DFT results

1. HfTaW3Re (space group #160): PBEsol volume of the conventional unit cell (hexagonal axes) 309.6 Å³, number of atoms in the cell 18